{"compound": "Al2GaMg8", "space_group": "Immm", "method": "r2SCAN", "plasma frequency [eV]": 5.41, "rms Fermi velocity [×10⁵ m/s]": 8.55, "resistivity times mean free path [×10⁻¹⁶ Ω m²]": 15.1, "lowest plasma frequency [eV]": 5.27, "highest plasma frequency [eV]": 5.58, "resistivity times mean free path along best axis [×10⁻¹⁶ Ω m²]": 14.6}
{"compound": "La2InSn", "space_group": "Imma", "method": "r2SCAN", "plasma frequency [eV]": 2.86, "rms Fermi velocity [×10⁵ m/s]": 3.95, "resistivity times mean free path [×10⁻¹⁶ Ω m²]": 26.0, "lowest plasma frequency [eV]": 2.76, "highest plasma frequency [eV]": 3.04, "resistivity times mean free path along best axis [×10⁻¹⁶ Ω m²]": 24.0}
{"compound": "CuLi2P", "space_group": "P6_3/mmc", "method": "r2SCAN", "plasma frequency [eV]": 2.48, "rms Fermi velocity [×10⁵ m/s]": 5.97, "resistivity times mean free path [×10⁻¹⁶ Ω m²]": 49.3, "lowest plasma frequency [eV]": 1.77, "highest plasma frequency [eV]": 2.77, "resistivity times mean free path along best axis [×10⁻¹⁶ Ω m²]": 37.9}
{"compound": "Ga3NiHf2", "space_group": "Cm", "method": "r2SCAN", "plasma frequency [eV]": 3.50, "rms Fermi velocity [×10⁵ m/s]": 4.38, "resistivity times mean free path [×10⁻¹⁶ Ω m²]": 18.1, "lowest plasma frequency [eV]": 3.05, "highest plasma frequency [eV]": 4.14, "resistivity times mean free path along best axis [×10⁻¹⁶ Ω m²]": 13.4}